formula; symmetry; functional; remark; result
fluorite EuF2; -; optB86b-vdW; -; "cell volume (12 atoms) 195.8 Å³; volume per atom 16.32 Å³"
Co3PdPtCu; C2, #5; r2SCAN; -; cell volume (Z = 2) 151.7 Å³
CsNi16Al10Te2; P4/mmm, #123; PBEsol; -; cell volume (29 atoms) 400.5 Å³
RbNa2ScF6; R3c, #161; LDA; -; "cell volume (hexagonal axes) 828.6 Å³; number of formula units Z 6"
Bi2Te; P-3m1, #164; r2SCAN+D4; -; "cell volume 310.9 Å³; number of formula units Z 3; volume per atom 34.55 Å³"
ZrClF; P63/mmc, #194; LDA; -; "cell volume 128.9 Å³; number of atoms in the cell 6; volume per atom 21.49 Å³"
HfZrO4; Cmmm; MACE-MPA-0 (machine-learned potential); -; "cell volume 156.5 Å³; number of atoms in the cell 12"
Sc2HfVO; P4/mmm, #123; AM05; not the ground state; "cell volume 81.13 Å³; number of formula units Z 1"
Cu4FeS10; C2/m, #12; PBE; -; "cell volume 486.0 Å³; number of formula units Z 2"
SiO2; C2221, #20; r2SCAN; -; cell volume (Z = 8) 357.1 Å³
BaNi3; R-3m, #166; PET-OMat-S (machine-learned potential); -; "cell volume (hexagonal axes) 236.0 Å³; number of formula units Z 3"
NaCa2ScO4; Cm, #8; r2SCAN+rVV10; -; "cell volume 200.6 Å³; number of atoms in the cell 16"
wurtzite GaN; P63mc; PBE+D3(BJ); -; cell volume (4 atoms) 46.62 Å³
Zr6AlAs2; P-62m; r2SCAN; -; "cell volume (9 atoms) 183.4 Å³; volume per atom 20.38 Å³"
LiBO2; P21/c; PW91; -; "cell volume (Z = 4) 155.4 Å³; volume per atom 9.716 Å³"
HfZrTiN3; P3m1; PBE+D3(BJ); -; cell volume (Z = 1) 65.54 Å³